monoclinic Sr2Ca2MgCdP4 (Cm), -1% uniaxial deformation along [100] by GW (G0W0 from HSE06) => theoretical E_gap 2.20 eV
gallium arsenide (110)/copper gallium diselenide (110) junction by r2SCAN+rVV10 with HSE06 band edges => VBO (GaAs relative to CuGaSe2) 0.35 eV